Calculated properties

| Compound | Symmetry | Functional | Cell volume (16 atoms) [Å³] | Volume per atom [Å³] |
|---|---|---|---|---|
| chalcopyrite CuGaS2 | No. 122 | LDA | 285.9 | 17.87 |